Simulation summary

[r2SCAN+rVV10] AgAuNi2Sn4 (C2/m): D(E) averaged from about 0.2 eV below to about 0.2 eV above E_F = 0.416 states/eV per atom